Computed values

| Compound | Space group | Theory | Result |
|---|---|---|---|
| Cd₃Hg₃SSe₅ | P3m1 | MACE-MPA-0+D3(BJ) (machine-learned potential) | unit cell volume 344.2 Å³; number of formula units Z 1 |
| Ta₅Si₂C₇ | R3m | rev-vdW-DF2 | unit cell volume (hexagonal axes) 504.3 Å³; number of formula units Z 3 |
| Cr₂S₂Cl | Pnma | r2SCAN | unit cell volume (20 atoms) 375.4 Å³ |
| La₃Bi₅Sc₇IrO₂₄ | P1 | r2SCAN | unit cell volume 524.4 Å³; number of formula units Z 1 |